{"formula": "La-Zn-In-Ga compound La2Zn2InGa", "sg": "P3m1, trigonal", "xc": "DFT-r2SCAN", "field gradient Vzz (In) [×10²¹ V/m²]": 7.79, "field gradient's asymmetry (In)": 0.00, "quadrupole coupling size (In) [MHz]": 145, "highest NQR line (In) [MHz]": 24.2, "field gradient Vzz (Ga) [×10²¹ V/m²]": 3.43, "field gradient's asymmetry (Ga)": 0.00}
{"formula": "CaAg3O13P3", "sg": "P21/m, monoclinic", "xc": "DFT-r2SCAN", "elastic constant (C11) [GPa]": 66.6, "elastic constant (C12) [GPa]": 53.0, "elastic constant (C13) [GPa]": 57.3, "elastic constant (C22) [GPa]": 177, "elastic constant (C23) [GPa]": 66.5, "elastic constant (C33) [GPa]": 164}
{"formula": "TaV2Ge6 (tantalum vanadium germanide)", "sg": "C222, orthorhombic", "xc": "vdW-DF3-opt2", "density of states within about 0.4 eV of the Fermi level [states/eV per atom]": 0.462}
{"formula": "V-In compound V3In", "sg": "Pm-3n, cubic", "xc": "DFT-r2SCAN", "density of states within about 0.2 eV of the Fermi level [states/eV per atom]": 1.213, "spin polarisation near the Fermi level [%]": -59.55, "largest spin moment on one atom [μB]": 0.533}
{"formula": "LiCdCoF6 (lithium cadmium cobalt fluoride)", "sg": "C2/c, monoclinic", "xc": "r²SCAN+U", "volume [Å³/atom]": 11.9}
{"formula": "RbBaUS4 (rubidium barium uranium sulfide)", "sg": "I4mm, tetragonal", "xc": "r²SCAN+rVV10", "energy of formation [eV/atom]": -1.88}
{"formula": "Ag-Zn-Al compound Ag8ZnAl2", "sg": "C2/m, monoclinic", "xc": "DFT-r2SCAN", "resistivity times mean free path along worst axis [×10⁻¹⁶ Ω m²]": 13.4}
{"formula": "ZnS", "sg": "P3m1", "xc": "DFT-r2SCAN", "remark": "signs depend on the cell's orientation", "piezoelectric strain coefficient (d15) [pC/N]": -2.2, "piezoelectric strain coefficient (d22) [pC/N]": -0.8, "piezoelectric strain coefficient (d31) [pC/N]": -0.9, "piezoelectric strain coefficient (d33) [pC/N]": 1.6}
{"formula": "Pt-Cu compound Pt5Cu3", "sg": "R-3m, rhombohedral", "case": "neutral Cu vacancy (V_Cu), 32-atom cell, Cu-rich", "xc": "rMS-RPBEl", "remark": "doubtful: it includes the strain energy of another functional's geometry", "defect formation energy [eV]": 1.34}
{"formula": "La2MnVO6", "sg": "P21/c", "xc": "r²SCAN+U", "quadrupole coupling size (Mn) [MHz]": 11.6, "highest NQR line (Mn) [MHz]": 3.47, "field gradient Vzz (V) [×10²¹ V/m²]": 7.61, "field gradient's asymmetry (V)": 0.83, "quadrupole coupling size (V) [MHz]": 9.57, "highest NQR line (V) [MHz]": 1.90}
{"formula": "inverse perovskite Ti3InN(111) on face-centered cubic Au(111)", "xc": "r²SCAN+rVV10", "work of separation [J/m²]": 3.67, "shortest distance across [Å]": 2.78, "contact potential [eV]": -0.581}
{"formula": "SrVF6 (strontium vanadium fluoride)", "sg": "R-3m, rhombohedral", "case": "+1% biaxial strain in the (11-20) plane", "xc": "DFT-HSE06", "lowest optical phonon at the zone centre (negative if imaginary) [cm⁻¹]": 19.53}